CaIrNiP2 (calcium iridium nickel phosphide) (No. 119)
functional: GGA-PBEsol
isotropically averaged Drude plasma energy: 3.359 eV
basal-plane Drude plasma energy ħω_p: 2.868 eV
ħω_p,c: 4.170 eV
⟨ρλ⟩ (orientational average): 16.70 10⁻¹⁶ Ω m²
basal-plane ρλ: 22.19 10⁻¹⁶ Ω m²
ρλ product along [001]: 11.17 10⁻¹⁶ Ω m²